DFT results

YSc2RhGa3Ge2 (Amm2) by r2SCAN meta-GGA → absorption of a small sphere in water (400 to 700 nm) 9.8 μm²/μm³, absorption of a small sphere in water (700 to 1350 nm) 3.0 μm²/μm³
BaCu2Sb4 (Fddd, orthorhombic) by r²SCAN+rVV10 → absorption of a small sphere in water (400 to 700 nm) 12 μm²/μm³, absorption of a small sphere in water (700 to 1350 nm) 4.3 μm²/μm³
Ba2ZnAl4Si3 (P-4m2, tetragonal) by r2SCAN meta-GGA → absorption of a small sphere in water (400 to 700 nm) 13 μm²/μm³, absorption of a small sphere in water (700 to 1350 nm) 4.5 μm²/μm³
V5B2P (I4/mcm, tetragonal) by r2SCAN meta-GGA → absorption of a small sphere in water (400 to 700 nm) 13 μm²/μm³, absorption of a small sphere in water (700 to 1350 nm) 4.5 μm²/μm³
La2MgPd3Zn4 (P-4m2) by r2SCAN meta-GGA → absorption of a small sphere in water (400 to 700 nm) 25 μm²/μm³, absorption of a small sphere in water (700 to 1350 nm) 4.0 μm²/μm³
Sc5BS4 (I4/m, tetragonal) by r2SCAN meta-GGA → absorption of a small sphere in water (400 to 700 nm) 21 μm²/μm³, absorption of a small sphere in water (700 to 1350 nm) 15 μm²/μm³
Y2CuGa (P4/mmm) by r2SCAN meta-GGA → absorption of a small sphere in water (400 to 700 nm) 17 μm²/μm³, absorption of a small sphere in water (700 to 1350 nm) 5.1 μm²/μm³
Ba2HfVS6 (Fm-3m, cubic) by r2SCAN meta-GGA → absorption of a small sphere in water (400 to 700 nm) 10 μm²/μm³, absorption of a small sphere in water (700 to 1350 nm) 4.8 μm²/μm³